Calculated properties

Compound & Space group & Functional & Remark & Result \\
\hline
Sc$_{2}$Hf$_{2}$N$_{3}$ & C2/m & LDA & - & theoretical energy gap 0.00 eV \\
tetragonal Sr₃NdF₉ & No. 99 & HSE06 & 4f levels left out & theoretical minimum vertical gap between the valence and conduction bands 7.48 eV; theoretical E$_{g}$ (with SOC) 7.41 eV \\